Simulation summary

Crystal, System, Method, Remark, r2SCAN dissociative adsorption energy of CH4 (adjacent fragments) [eV]
Mo6AgS8 Chevrel phase, (10-11) facet, r2SCAN meta-GGA, "on (10−11), C next to Mo, H to S", 1.09